Simulation summary

[PBEsol+DMFT] TaNbGe (Fmmm): electronic specific heat coefficient = 4.866 mJ/(mol K²)
[PBEsol+DMFT] ordered Ba0.5Ca0.5Mo2O4 (Amm2, orthorhombic), +3.6% uniaxial strain along [001], other dimensions held: electronic specific heat coefficient = 8.057 mJ/(mol K²)
[PBEsol+DMFT] YPd2Sn (P63/mmc, hexagonal), (10-10) surface, 3.9 Å film: electronic specific heat coefficient = 4.496 mJ/(mol K²)
[PBEsol+DMFT] Hf7Rh6 (R-3m, rhombohedral): electronic specific heat coefficient = 28.03 mJ/(mol K²)
[PBEsol+DMFT] SrCoSi6 (P4/mmm, tetragonal): electronic specific heat coefficient = 6.712 mJ/(mol K²)
[PBEsol+DMFT] TaMoIrPt (Pmmm): electronic specific heat coefficient = 5.268 mJ/(mol K²)
[PBEsol+DMFT] WNi2Si3 (Pmc21, orthorhombic), +1.5% biaxial strain in the (100) plane: electronic specific heat coefficient = 3.978 mJ/(mol K²)
[PBEsol+DMFT] OsPt6Ni (P4/mmm, tetragonal): electronic specific heat coefficient = 36.408 mJ/(mol K²)
[PBEsol+DMFT] rhodium diantimonide (RhSb2) (P21/c, monoclinic), -1.2% uniaxial strain along [100]: electronic specific heat coefficient = 0.258 mJ/(mol K²)
[PBEsol+DMFT] ScPtNiGa (P63mc): electronic specific heat coefficient = 7.096 mJ/(mol K²)
[PBEsol+DMFT] L12 TaCo3 (Pm-3m, cubic): electronic specific heat coefficient = 11.412 mJ/(mol K²)
[PBEsol+DMFT] V2Pt3Pd (Pmm2): electronic specific heat coefficient = 13.284 mJ/(mol K²)
[PBEsol+DMFT] MnFeGe2 (P4/mmm, tetragonal), P4/mmm order with 67% unlike pairs: electronic specific heat coefficient = 16.340 mJ/(mol K²)
[PBEsol+DMFT] MgTaRu2 (Fm-3m, cubic), (110) surface, 4.4 Å film: electronic specific heat coefficient = 17.596 mJ/(mol K²)
[PBEsol+DMFT] CuAu-type NbIr: electronic specific heat coefficient = 4.042 mJ/(mol K²)
[PBEsol+DMFT] BaNiGa2 (R-3m, rhombohedral), on the lattice of BaIrGa2: electronic specific heat coefficient = 7.756 mJ/(mol K²)
[PBEsol+DMFT] CoIn2 (Fddd, orthorhombic), (100) surface, 3.9 Å film: electronic specific heat coefficient = 26.772 mJ/(mol K²)
[PBEsol+DMFT] VNbMoP3 (R3, rhombohedral), -1.6% biaxial strain in the (0001) plane: electronic specific heat coefficient = 8.904 mJ/(mol K²)
[PBEsol+DMFT] ordered MnP0.25As0.75 (Pm, monoclinic), +1.2% uniaxial strain along [001]: electronic specific heat coefficient = 19.796 mJ/(mol K²)
[PBEsol+DMFT] Rh5Fe (P4/mmm), at 10 GPa (remark: not the ground state): electronic specific heat coefficient = 38.310 mJ/(mol K²)
[PBEsol+DMFT] iron thiochromite (FeCr2S4) (C2/m, monoclinic): electronic specific heat coefficient = 20.300 mJ/(mol K²)
[PBEsol+DMFT] Ba2NiO4 (I4/mmm, tetragonal), (001) surface, 12.9 Å film: electronic specific heat coefficient = 5.523 mJ/(mol K²)
[PBEsol+DMFT] MgCo2BiO6 (R3), -3% biaxial strain in the (0001) plane, other dimensions held: electronic specific heat coefficient = 10.96 mJ/(mol K²)
[PBEsol+DMFT] Ta5WRu4 (P4/mmm, tetragonal): electronic specific heat coefficient = 28.13 mJ/(mol K²)
[PBEsol+DMFT] ordered Zr0.75Ti0.25Sb0.5As0.5 (P-6m2, hexagonal): electronic specific heat coefficient = 1.654 mJ/(mol K²)
[PBEsol+DMFT] CoIr3Ge2 (P-6m2, hexagonal): electronic specific heat coefficient = 11.814 mJ/(mol K²)
[PBEsol+DMFT] Rh3Ni4 (I4/mmm, tetragonal): electronic specific heat coefficient = 60.081 mJ/(mol K²)
[PBEsol+DMFT] Pt2NiAg3 (C2/m), on the lattice of Pt2NiCu3: electronic specific heat coefficient = 9.180 mJ/(mol K²)
[PBEsol+DMFT] NbTe3 (Cmcm, orthorhombic): electronic specific heat coefficient = 4.544 mJ/(mol K²)
[PBEsol+DMFT] RuPt3 (P4/mmm, tetragonal): electronic specific heat coefficient = 13.216 mJ/(mol K²)
[PBEsol+DMFT] FeSi2 (Fm-3m), +1.2% biaxial strain in the (001) plane: electronic specific heat coefficient = 9.228 mJ/(mol K²)
[PBEsol+DMFT] SrCaNi8Sn4 (I422): electronic specific heat coefficient = 27.03 mJ/(mol K²)